Crystal & Space group & Case & Method & Remark & Result \\
\hline
ScRh3B2 & P6/mmm & - & hybrid DFT (HSE06) & - & density of states within about 0.2 eV of the Fermi level 0.282 states/eV per atom; shear modulus (Hill average) 118.8 GPa; Young's modulus (Hill average) 306.4 GPa; elastic constant C11 398.2 GPa; elastic constant C12 144.8 GPa; elastic constant C13 181.9 GPa \\
AuAsO$_{4}$ & C2/c, no. 15 & Cl at the O position (Cl$_{O}$), site 8f at 0.02 0.23 0.07 & r²SCAN with HSE06 band edges & further charges may be stable & unpaired electrons (charge +1) 0.00; unpaired electrons (charge 0) 1; unpaired electrons (charge -1) 0.00 \\
Y3IrPtIn3 & P-6 & - & DFT (r2SCAN) & - & states at the Fermi level 0.54 per eV per atom \\
BaMgSi (barium magnesium silicide) & Pnma, no. 62 & (001)-oriented surface, outermost layer Ba, subsurface Si, from the bulk band edges & DFT (r2SCAN) & The ionisation energy lies outside the usual range, so it may be wrong & surface electron affinity 0.99 eV \\